First-principles data

RuSb2O6 (P42/mnm) was studied in DFT-r2SCAN, where its magnitude of ms(Ru) with SOC equals 0.16 μ_B and its total spin moment M_spin with spin–orbit coupling (SOC) equals 0.23 μB per formula unit.
Sr2LaUS6 (P21/c) was studied in r²SCAN+rVV10, where its magnitude of ms(U) with SOC equals 1.07 μ_B.
Within r²SCAN+U, Sr3CrTa2O9 (P-3m1) is found to have a magnitude of ms(Cr) with SOC of 2.22 μ_B and a total spin moment M_spin with spin–orbit coupling (SOC) of 2.04 μB per formula unit.
Within DFT-r2SCAN, CeCm4N5 (R-3m) is found to have a magnitude of ms(Ce) with SOC of 0.40 μ_B, a Cm-site μ_spin magnitude (incl. SO coupling) of 6.31 μ_B and a total spin moment M_spin with spin–orbit coupling (SOC) of 26.67 μB per formula unit.
Within r²SCAN+rVV10, Na2TlPuI6 (R3) is found to have a magnitude of ms(Pu) with SOC of 4.76 μ_B and a total spin moment M_spin with spin–orbit coupling (SOC) of 4.87 μB per formula unit.
Within r²SCAN+rVV10, Cs2ReBr4Cl2 (C2/m) is found to have a magnitude of ms(Re) with SOC of 1.77 μ_B.
Within r²SCAN+U, Sr2NpO4 (Pbam) is found to have a magnitude of ms(Np) with SOC of 2.45 μ_B and a total spin moment M_spin with spin–orbit coupling (SOC) of 2.87 μB per formula unit.
Within DFT-r2SCAN, Rb2KYbF6 (P21/c) is found to have a magnitude of ms(Yb) with SOC of 0.89 μ_B and a total spin moment M_spin with spin–orbit coupling (SOC) of 0.92 μB per formula unit.
Mg2Ta2VO8 (C2/c) was studied in r²SCAN+U, where its magnitude of ms(V) with SOC equals 2.20 μ_B.
CoCrTe4 (P2/m) was studied in r²SCAN+rVV10, where its magnitude of ms(Co) with SOC equals 0.21 μ_B and its magnitude of ms(Cr) with SOC equals 2.99 μ_B.
AcFeN3 (C2/m) was studied in DFT-r2SCAN, where its magnitude of ms(Fe) with SOC equals 1.75 μ_B.
CrRh3Ir12 (P4/mmm) was studied in DFT-r2SCAN, where its magnitude of ms(Cr) with SOC equals 2.25 μ_B.
Within r²SCAN+U, Ba4FeTa10O30 (Imm2) is found to have a magnitude of ms(Fe) with SOC of 3.53 μ_B and a total spin moment M_spin with spin–orbit coupling (SOC) of 4.00 μB per formula unit.
Within DFT-r2SCAN, V2WGe6 (C222) is found to have a magnitude of ms(V) with SOC of 0.82 μ_B.
Within DFT-r2SCAN, Eu2TeF2 (I4/mmm) is found to have a magnitude of ms(Eu) with SOC of 6.72 μ_B and a total spin moment M_spin with spin–orbit coupling (SOC) of 13.96 μB per formula unit.
Within DFT-r2SCAN, VPd12Bi3 (P4/mmm) is found to have a magnitude of ms(V) with SOC of 1.87 μ_B and a total spin moment M_spin with spin–orbit coupling (SOC) of 2.16 μB per formula unit.